Ba4Bi3 in I-43d
functional: DFT-PBEsol
conventional cell volume: 1152 Å³
number of formula units Z: 4
volume per atom: 41.15 Å³

trigonal Rb2Ba2V3F12 in P-3
functional: r²SCAN+rVV10
conventional cell volume: 277.6 Å³
number of atoms in the cell: 19
volume per atom: 14.61 Å³